Computed values

LiIr2Hg3In6 (P6/mmm, No. 191) was studied in DFT-r2SCAN, where its cell volume V (12 atoms) equals 280.9 Å³ and its volume per atom equals 23.41 Å³. InAl3P2As2 (Amm2) was studied in PET-OMat-S+D3(BJ) (machine-learned potential), where its volume of the unit cell equals 363.4 Å³ and its number of formula units Z equals 2. ZrTe2 (R-3m) was studied in r²SCAN+D3(BJ), where its cell volume (hexagonal axes, 18 atoms) equals 564.5 Å³ and its volume per atom equals 31.36 Å³. Within DFT-PBEsol, Mn4Fe4PdPtNi2 (Cm, No. 8) (remark: doubtful) is found to have a volume of the unit cell (Z = 2) of 274.9 Å³. Ba2SbO4 (C2/m, No. 12) was studied in DFT-r2SCAN, where its unit cell volume equals 485.8 Å³, its number of formula units Z equals 4 and its volume per atom equals 17.35 Å³. Cd5Te4S (P3m1, No. 156) was studied in r²SCAN+rVV10, where its unit cell volume equals 651.4 Å³ and its number of formula units Z equals 2. BiZnPTe (R-3m, No. 166) was studied in PET-OMat-S+D3(BJ) (machine-learned potential), where its volume of the unit cell (hexagonal axes, 24 atoms) equals 600.9 Å³. ZrTiNb2N4 (C2/m) was studied in MACE-MPA-0 (machine-learned potential), where its cell volume (16 atoms) equals 176.0 Å³.